DFT results

Task: estimate the r2SCAN+rVV10 with HSE06 band edges result for NdAlO3 (0001) (R-3c) on a BeO (0001)A (P63mc) substrate, coincidence cell 2 (remark: 4f levels left out).
Answer: valence offset (film less substrate) 3.70 eV and conduction offset (film less substrate) -0.214 eV